Computed values

| Crystal | Symmetry | experiment | Theory | Result |
|---|---|---|---|---|
| Li₃CrH₆ | R3̄c | - | r²SCAN | effective mass of electrons 2.00 m_e |
| La8Co2Pt3 | C2/m | - | r²SCAN | orbital-resolved DOS at EF for La 5d (eV⁻¹ per La atom) 0.85; orbital-resolved DOS at EF for La 4f (eV⁻¹ per La atom) 0.085; orbital-resolved DOS at EF for Co 3d (eV⁻¹ per Co atom) 0.19; orbital-resolved DOS at EF for Pt 5d (eV⁻¹ per Pt atom) 0.070 |
| chalcopyrite CuGaS2 | I-42d | bulk modulus 94 GPa (chalcopyrite) | revPBE+D3, under hydrostatic pressure | B0 87 GPa |
| Au(100)/Rb₂PtS₂(011) interface | - | - | r²SCAN+rVV10 | closest atomic contact across the interface 2.64 Å; potential step due to the interface dipole 2.76 eV |
| Y₆CSe₂S₃ | C2/m | - | r²SCAN | C11 153 GPa; C12 33.3 GPa; C13 42.7 GPa; C22 177 GPa; C23 73.4 GPa; C33 154 GPa |
| ZnTe(100) grown on InP(100), lattice match 2 | - | - | r²SCAN+rVV10 with dielectric-dependent hybrid r²SCAN band edges | valence band offset of ZnTe with respect to InP 0.53 eV |
| C₂H₁₄CuF₈N₂O₄V₂ | P1̄ | - | r²SCAN+U+rVV10 | vibrational Helmholtz energy A_vib at 50 K 183 meV atom⁻¹; vibrational Helmholtz energy A_vib at 100 K 182 meV atom⁻¹; vibrational Helmholtz energy A_vib at 200 K 175 meV atom⁻¹; vibrational Helmholtz energy A_vib at 298 K 163 meV atom⁻¹; vibrational Helmholtz energy A_vib at 600 K 102 meV atom⁻¹; vibrational Helmholtz energy A_vib at 1000 K -19 meV atom⁻¹ |
| TaFeB | P6̄2m | - | PBEsol | cell volume per atom 11 A^3/atom |